Computed values

Compound	Space group	Functional	Width of the Fermi-level window between the doping limits [eV]
Cu2ZnSiTeS3	P1	derived from HSE06, and from the study of doping limits (r2SCAN+rVV10, against HSE06's band edges)	0.68